First-principles data

With PBEsol, we obtain for monoclinic NbVSe5 [C2, no. 5] an average distance between Nb and its 6 nearest neighbours of 2.557 angstrom and an average distance between V and its 6 nearest neighbours of 2.442 angstrom.